Computed values

r2SCAN+rVV10 predicts that CeAgLiCl6 (P-31c, no. 163) has an energy spacing of the two uppermost valence bands of 0.00 eV.